DFT results

| compound | symmetry | case | theory | remark | result |
|---|---|---|---|---|---|
| Pb0.5Ca0.5ZrO3/Ba0.5Sr0.5Zr0.75Hf0.25O3 heterostructure on a (001) Ba0.5Sr0.5Zr0.75Hf0.25O3 substrate | - | - | a dielectric-dependent hybrid+SOC | - | valence-band edge of Pb0.5Ca0.5ZrO3 above that of Ba0.5Sr0.5Zr0.75Hf0.25O3 1.296 eV; calculated bandgap of Pb0.5Ca0.5ZrO3 4.355 eV; calculated bandgap of Ba0.5Sr0.5Zr0.75Hf0.25O3 5.609 eV |
| Pt2Si | I4/mmm | - | LDA | - | lowest q = 0 optical phonon frequency ν_opt (minus sign if imaginary) 44.61 cm^-1 |
| (110)-oriented V2MoMn surface | Fm-3m, No. 225 | 10.4 Å slab | optB86b-vdW | doubtful: it includes the strain energy of another functional's geometry | E_surf 3.2 J/m² |
| (100)-oriented SmRu2Si2 surface | I4/mmm, No. 139 | 4.2 Å slab | LDA | - | near-Fermi-level density of states (DOS, window half-width ≈ 0.2 eV) 3.183 states/eV per atom; DOS spin polarization near EF 78.02 %; largest atomic spin magnetic moment 5.571 μB |
| SrNiRhSb2 | P4/nmm, No. 129 | - | r2SCAN | - | DOS at EF 0.54 per eV per atom |
| Zr4AsTe5 | C2/m, No. 12 | - | r²SCAN+rVV10 | - | Im ε_inter at ħω = 3 eV 7.7; Im ε_inter at ħω = 5 eV 9.3 |
| BaLaAuO4 | I4mm | - | r2SCAN | without LO-TO splitting | top zone-centre optical mode 717 cm^-1 |
| TiRh2Al | P4/mmm, No. 123 | - | PBEsol | - | near-Fermi-level density of states (DOS, window half-width ≈ 0.2 eV) 0.753 states/eV per atom; mean carrier speed at the Fermi energy 3.054 10⁵ m/s; direction-averaged Drude plasma frequency 4.078 eV; intraband plasma energy for polarisation parallel to the basal plane 4.650 eV; c-axis Drude plasma frequency 2.577 eV; orientation-averaged ρλ product 11.23 10⁻¹⁶ Ω m² |
| CsN3O4 | Pca21 | (010) surface, ending in Cs over O, O and N, from the bulk band edges | r2SCAN | - | surface ionization potential 6.1 eV |
| (111)-oriented TaNb12In3 surface | Fm-3, No. 202 | - | r2SCAN | - | E_surf 2.0 J/m² |
| MgMn(CO3)2 | R-3, No. 148 | for T = 300 K | r²SCAN+U | - | a-axis lattice thermal conductivity of a single 100 nm grain 7.0 W m⁻¹ K⁻¹; intragranular κ_lat along the b axis (grain size 100 nm) 7.0 W m⁻¹ K⁻¹; lattice thermal conductivity κL of an individual 100 nm crystallite along the c axis 5.4 W m⁻¹ K⁻¹ |
| cubic ErAuSn(110)/antiferroelectric PbZrO3(100) junction | - | - | r²SCAN+rVV10 | - | work of separation 1.09 J/m²; shortest interatomic distance across the interface 2.04 Å; interface dipole 0.442 eV |